{"formula": "rhombohedral PbSe", "sg": "No. 167", "xc": "GGA-PBE", "total magnetic moment per atom [μ_B/atom]": 0.00}
{"formula": "tetragonal YTiGa", "sg": "No. 129", "xc": "PET-OMat-S (machine-learned potential)", "incompressibility [GPa]": 70}
{"formula": "CaSn(BO3)2", "sg": "R-3", "xc": "HSE06, on the structure from r2SCAN+rVV10, of the electrons alone, at long wavelengths", "n_HSE06": 1.732, "HSE06 birefringence": 0.117, "expt.": "refractive index = 1.66 (nordenskiöldine, at 589 nm, along c), size of the birefringence = 0.118 (nordenskioldine)"}
{"formula": "hexagonal LaZn3P3", "sg": "No. 194", "xc": "r²SCAN", "crystal density [g cm⁻³]": 4.96, "energy relative to the most stable decomposition products [meV atom⁻¹]": 7, "atomisation energy per atom [eV/atom]": 3.40}